With r2SCAN+SOC, we obtain for Rb3GaO3 in C2/m, monoclinic a SOC-corrected r2SCAN band gap of 3.15 eV.

With r2SCAN+SOC, we obtain for Lu2WO6 in P2/c, monoclinic a SOC-corrected r2SCAN band gap of 3.37 eV.

With r2SCAN+SOC, we obtain for K2CN4O5 in P21/c, monoclinic a SOC-corrected r2SCAN band gap of 3.17 eV.

Calculations on NaLaMgWO6 in C2/m, monoclinic with r2SCAN+SOC yield a SOC-corrected r2SCAN band gap of 3.52 eV.

Calculations on C15H17N5O in P-1 with r2SCAN+SOC yield a SOC-corrected r2SCAN band gap of 2.36 eV.

With r2SCAN+SOC, we obtain for ordered Sr0.75Ca0.25Se in Cmmm, orthorhombic a SOC-corrected r2SCAN band gap of 2.46 eV.

Calculations on Ba2CeS4 in Pbam, orthorhombic with r2SCAN+SOC yield a SOC-corrected r2SCAN band gap of 1.27 eV.

Calculations on HfSn(BO3)2 in R-3, rhombohedral with r2SCAN+SOC yield a SOC-corrected r2SCAN band gap of 3.97 eV.

With r2SCAN+SOC, we obtain for BaCdP in C2/m a SOC-corrected r2SCAN band gap of 0.65 eV.

Calculations on Sr6CdHf(BO3)6 in R-3, rhombohedral with r2SCAN+SOC yield a SOC-corrected r2SCAN band gap of 4.88 eV.

With r2SCAN+SOC, we obtain for K2NaCo(CN)6 in P21/c, monoclinic a SOC-corrected r2SCAN band gap of 4.83 eV.

With r2SCAN+SOC, we obtain for C17H14Cl2N2O2 in P-1, triclinic a SOC-corrected r2SCAN band gap of 1.44 eV.

With r2SCAN+SOC, we obtain for Ba3Ta2Se8 in P2, monoclinic a SOC-corrected r2SCAN band gap of 0.63 eV.

With r2SCAN+SOC, we obtain for C4N4S3 in Pbcn a SOC-corrected r2SCAN band gap of 2.97 eV.

With r2SCAN+SOC, we obtain for Ca2NF in Fd-3m, cubic a SOC-corrected r2SCAN band gap of 2.28 eV.

Calculations on ZnSnP2O7 in P-1, triclinic with r2SCAN+SOC yield a SOC-corrected r2SCAN band gap of 3.74 eV.